First-principles data

| Compound | Symmetry | Functional | Remark | Result |
|---|---|---|---|---|
| Bi2S4Sb | Imma, No. 74 | PBEsol | - | volume of the conventional unit cell (28 atoms) 723.3 Å³ |
| BaH4Pd2 | I4/mmm, No. 139 | PBEsol | - | volume of the conventional unit cell 158.8 Å³; number of atoms in the cell 14; volume per atom 11.34 Å³ |
| AsCdP | I212121, No. 24 | HSEsol | - | volume of the conventional unit cell 275.9 Å³; number of formula units Z 4 |
| MnNi5Al4 | P4/mmm | MACE-MPA-0 (machine-learned potential) | - | volume of the conventional unit cell 121.4 Å³; number of formula units Z 1 |
| AsGa3NP | P21, No. 4 | LDA | - | volume of the conventional unit cell 205.1 Å³; number of atoms in the cell 12 |
| inverse spinel Ga2MgO4 | Imma, No. 74 | r2SCAN | - | volume of the conventional unit cell 282.5 Å³; number of formula units Z 4; volume per atom 10.09 Å³ |
| Al2LaO6Y | P4/mmm, No. 123 | PBE | - | volume of the conventional unit cell 106.7 Å³; number of atoms in the cell 10 |
| CoNi3 | P-6m2, No. 187 | r2SCAN | - | volume of the conventional unit cell (Z = 1) 42.28 Å³; volume per atom 10.57 Å³ |
| Th3P4-type Nd3S4 | - | r2SCAN+rVV10 | - | volume of the conventional unit cell (Z = 4) 627.2 Å³ |
| orthorhombic O4SiSr2 | - | r2SCAN | - | volume of the conventional unit cell 389.2 Å³; number of formula units Z 4 |
| 1T-TiTe2 | P-3m1 | r2SCAN+rVV10 | - | volume of the conventional unit cell (Z = 1) 82.24 Å³; volume per atom 27.41 Å³ |
| ordered Ge0.125Si0.875 | I-42m, No. 121 | SevenNet-0 (machine-learned potential) | - | volume of the conventional unit cell 332.1 Å³; number of atoms in the cell 16; volume per atom 20.75 Å³ |
| KHBr2 | I4/mcm | BEEF-vdW | - | volume of the conventional unit cell 480.6 Å³; number of formula units Z 4; volume per atom 30.04 Å³ |
| Ge2NbNi2W | Pmn21, No. 31 | SevenNet-0 (machine-learned potential) | - | volume of the conventional unit cell (12 atoms) 169.8 Å³ |
| AsIn6P5 | P3m1, No. 156 | PBEsol | - | volume of the conventional unit cell (12 atoms) 310.1 Å³ |
| LiCaBi | Pnma | PBEsol | - | volume of the conventional unit cell (Z = 4) 302.9 Å³ |
| BeCsF3 | P212121, No. 19 | PBEsol | - | volume of the conventional unit cell 369.9 Å³; number of formula units Z 4 |
| AuRb5Sb2 | R-3m, No. 166 | r2SCAN+rVV10 | - | volume of the conventional unit cell (hexagonal axes) 955.0 Å³; number of atoms in the cell 24 |
| F7K2Mg2Rb | I4/mmm, No. 139 | r2SCAN | - | volume of the conventional unit cell (24 atoms) 341.0 Å³ |
| Cu5F8In | C2/m, No. 12 | PBEsol | doubtful: it relaxed to a cell whose proportions differ from the given one's by over 8% | volume of the conventional unit cell (28 atoms) 383.0 Å³; volume per atom 13.68 Å³ |
| ordered W0.5Mo0.5Se2 | P-6m2, No. 187 | PBE+D3(BJ) | - | volume of the conventional unit cell (6 atoms) 118.6 Å³ |
| MgO4Zn3 | P4/mmm, No. 123 | MACE-MPA-0 (machine-learned potential) | - | volume of the conventional unit cell 80.59 Å³; number of formula units Z 1 |
| rutile-type O2Zr | - | r2SCAN | - | volume of the conventional unit cell (6 atoms) 77.18 Å³ |
| ordered AlIn0.5Ga0.5O3 | P-3m1, No. 164 | LDA | - | volume of the conventional unit cell 100.1 Å³; number of atoms in the cell 10 |
| NiAl3Ge | R3m | r2SCAN | - | volume of the conventional unit cell (hexagonal axes) 247.5 Å³; number of atoms in the cell 15 |
| Fe2MnSi | P4/mmm, No. 123 | PBEsol | - | volume of the conventional unit cell 43.75 Å³; number of formula units Z 1 |
| double perovskite La2LiO6Ta | - | PBEsol | - | volume of the conventional unit cell (20 atoms) 254.1 Å³ |
| Mg3O4Zn | R-3m, No. 166 | SevenNet-0+D3(BJ) (machine-learned potential) | - | volume of the conventional unit cell (hexagonal axes) 227.2 Å³; number of formula units Z 3 |
| CGe | R3m, No. 160 | r2SCAN+rVV10 | - | volume of the conventional unit cell (hexagonal axes) 360.8 Å³; number of formula units Z 15; volume per atom 12.03 Å³ |
| GeLi2RaSe3Te | Cm, No. 8 | r2SCAN | - | volume of the conventional unit cell 456.1 Å³; number of atoms in the cell 16; volume per atom 28.51 Å³ |
| GeHf2N | P63/mmc, No. 194 | LDA | - | volume of the conventional unit cell (Z = 2) 116.7 Å³ |
| BIr2RuY | P4/mmm, No. 123 | r2SCAN | - | volume of the conventional unit cell 73.35 Å³; number of atoms in the cell 5; volume per atom 14.67 Å³ |